First-principles data

chalcopyrite cadmium silicon arsenide (I-42d); HSE06; volume of the unit cell 382.9 Å³; number of atoms in the cell 16
Nb$_{2}$WRuO$_{8}$ (Cmmm); PBEsol; volume of the unit cell 268.5 Å³; number of formula units Z 2